DFT results

PBEsol+SOC run on AgAlU (P6₃/mmc, hexagonal) finished: N(E) within ~0.2 eV of EF = 1.558 states/eV per atom, largest single-site spin moment (m_max) = 2.245 μ_B, magnitude of the largest atomic orbital magnetic moment = 1.090 μ_B
HSEsol run on AlHfPd2 (P4/mmm) finished: N(E) within ~0.2 eV of EF = 0.579 states/eV per atom, average Fermi velocity = 5.432 10⁵ m/s
DFT (PBEsol) run on InPdSc (Cmcm, orthorhombic) finished: N(E) within ~0.2 eV of EF = 0.498 states/eV per atom, G_VRH = 30.24 GPa, polycrystalline Young's modulus (Hill) = 82.92 GPa, ħω_p (directional average) = 4.866 eV, ωp (basal plane) = 4.154 eV, Drude ħω_p (c-axis component) = 6.044 eV
OFR2 run on AlPdRh₂ (I4/mmm, tetragonal) finished: N(E) within ~0.2 eV of EF = 1.239 states/eV per atom, average Fermi velocity = 2.298 10⁵ m/s
r2SCAN+rVV10 run on CaO₆PtRh (P312, trigonal) finished: N(E) within ~0.2 eV of EF = 0.211 states/eV per atom, spin polarization near the Fermi level = -85.35 %, largest single-site spin moment (m_max) = 0.976 μ_B
DFT (PBEsol) run on Al₃FeSc₄ (P4/mmm, tetragonal) finished: N(E) within ~0.2 eV of EF = 0.364 states/eV per atom, G_VRH = 53.52 GPa, polycrystalline Young's modulus (Hill) = 134.4 GPa, stiffness matrix element C11 = 153.8 GPa, stiffness matrix element C12 = 57.02 GPa, stiffness matrix element C13 = 76.53 GPa
hybrid DFT (HSE06) run on C₃Ta₃W₂Zr (P3m1, trigonal) finished: N(E) within ~0.2 eV of EF = 0.396 states/eV per atom
LAK run on Ir₄NiSi₂ (R3̄m, rhombohedral) finished: N(E) within ~0.2 eV of EF = 0.548 states/eV per atom
DFT (PBEsol) run on TiAl3-type Pd₃Ta, under biaxial strain of +3% in the (001) plane finished: N(E) within ~0.2 eV of EF = 0.389 states/eV per atom, average Fermi velocity = 5.021 10⁵ m/s, elastic strain energy = 25.62 meV atom⁻¹, ⟨σ∥⟩ (tension positive) = 8.428 GPa
LAK run on CMo₂ (P3̄1m, trigonal) finished: N(E) within ~0.2 eV of EF = 0.641 states/eV per atom
DFT (PBEsol) run on InPu₂Rh₂ (P4/mbm, tetragonal), applied [110]–[001] shear of +1.5% finished: N(E) within ~0.2 eV of EF = 2.711 states/eV per atom, spin polarization near the Fermi level = 82.64 %, largest single-site spin moment (m_max) = 4.570 μ_B, elastic strain energy = 0.464 meV atom⁻¹, shear stress = 0.497 GPa
rMS-RPBEl run on BiTi₂ (I4/mmm, tetragonal) finished: N(E) within ~0.2 eV of EF = 1.152 states/eV per atom
hybrid DFT (HSE06) run on TiGe (P-6m2) finished: N(E) within ~0.2 eV of EF = 0.427 states/eV per atom, spin polarization near the Fermi level = 41.77 %, largest single-site spin moment (m_max) = 1.147 μ_B
vdW-DF3-opt1 run on AlAuTa₂ (I4/mmm, tetragonal) finished: N(E) within ~0.2 eV of EF = 0.584 states/eV per atom, average Fermi velocity = 4.587 10⁵ m/s
DFT (PBEsol) run on Mg3Y4Ga (P4/mmm), +4.5% biaxial strain in the (001) plane finished: N(E) within ~0.2 eV of EF = 1.069 states/eV per atom, elastic strain energy = 15.02 meV atom⁻¹, ⟨σ∥⟩ (tension positive) = 2.217 GPa
DFT (r2SCAN) run on CaCuLaNi (Amm2, orthorhombic), uniaxial strain ε = -3% along [001] finished: N(E) within ~0.2 eV of EF = 0.715 states/eV per atom, average Fermi velocity = 3.562 10⁵ m/s, elastic strain energy = 2.167 meV atom⁻¹, longitudinal stress in uniaxial tension (+) or compression (−) = -1.081 GPa
DFT (PBEsol) run on Co₂MnZn₄ (R3̄m, rhombohedral) finished: N(E) within ~0.2 eV of EF = 0.475 states/eV per atom, spin polarization near the Fermi level = 15.30 %, G_VRH = 49.91 GPa, polycrystalline Young's modulus (Hill) = 133.8 GPa, stiffness matrix element C11 = 277.7 GPa, stiffness matrix element C12 = 117.0 GPa
rVV10 run on 1T-Se₂Ti, uniaxially strained by +2.4% along [11̄00], zero transverse strain finished: N(E) within ~0.2 eV of EF = 0.338 states/eV per atom, average Fermi velocity = 2.999 10⁵ m/s, elastic strain energy = 4.324 meV atom⁻¹, longitudinal stress in uniaxial tension (+) or compression (−) = 2.512 GPa
DFT (r2SCAN) run on HfMo₂N₄Ti (010) (C2/m, monoclinic), slab thickness = 7.2 Å finished: N(E) within ~0.2 eV of EF = 0.490 states/eV per atom
optB88-vdW+U run on AlBaCu₂ (R3̄m, rhombohedral) finished: N(E) within ~0.2 eV of EF = 0.564 states/eV per atom, average Fermi velocity = 5.414 10⁵ m/s
DFT (r2SCAN) run on GeNiV (P6̄m2, hexagonal) finished: N(E) within ~0.2 eV of EF = 0.999 states/eV per atom, average Fermi velocity = 1.907 10⁵ m/s, total energy with respect to the Pnma structure = 94.60 meV atom⁻¹
hybrid DFT (HSE06) run on AlAu₂LaZn (I4̄m2, tetragonal) finished: N(E) within ~0.2 eV of EF = 0.579 states/eV per atom
DFT (r2SCAN) run on Pt5Ni4 (I4/mmm), (110) surface, 11.3 Å film finished: N(E) within ~0.2 eV of EF = 1.028 states/eV per atom, spin polarization near the Fermi level = -61.10 %, largest single-site spin moment (m_max) = 1.077 μ_B
vdW-DF3-opt1 run on BiP₂SbTe₆ (Cm, monoclinic), under biaxial strain of -4.5% in the (100) plane finished: N(E) within ~0.2 eV of EF = 0.082 states/eV per atom, elastic strain energy = 27.50 meV atom⁻¹, ⟨σ∥⟩ (tension positive) = -3.212 GPa